Simulation summary

Formula & Space group & Functional & Remark & Static dielectric constant \\
\hline
Mg2SiGeSb4 & I-4, no. 82 & GGA-PBEsol & doubtful & 16 \\
Ba4MgGe2N6 & Fddd, no. 70 & r²SCAN & - & 31 \\
inverse trirutile Cr2WO6 & P42/mnm & PBEsol+U & - & 18 \\
CsHIF7 & P-1 & r²SCAN & - & 6 \\